Computed values

Calculations on cubic ordered Cs2Si2Te1.5Se3.5 [P213] (temperature: 150) with r²SCAN+rVV10 yield a largest eigenvalue of κ_lat (r2SCAN, phonon BTE, T = 150 K) of 0.22 W/m·K, a lattice contribution to the thermal conductivity at 150 K (directional average, single isotope per element, r2SCAN + BTE) of 0.23 W/m·K, a four-phonon contribution to the total scattering rate of heat-carrying phonons at 150 K (BTE, r2SCAN) of 8.0 %, a phonon mean free path at 50% cumulative lattice thermal conductivity at 150 K (BTE, r2SCAN) of 13.8 nm, a lattice contribution to the thermal conductivity along a at 150 K (Boltzmann transport, r2SCAN functional) of 0.22 W/m·K and a b-axis κl at T = 150 K obtained by solving the BTE with the r²SCAN functional of 0.22 W/m·K.